r2SCAN run on CdGeTeO6 (space group P312, no. 149) finished: unit cell volume (Z = 1) = 108.0 Å³
r2SCAN run on Ag4Cu2Ba3 (space group C2/m, no. 12) finished: volume of the unit cell (Z = 2) = 506.2 Å³
r2SCAN run on zinc monoarsenide (space group Pbca, no. 61) finished: cell volume V (Z = 8) = 310.7 Å³
PBE run on PdSn4 (space group Ccce) finished: unit cell volume = 508.2 Å³, number of atoms in the cell = 20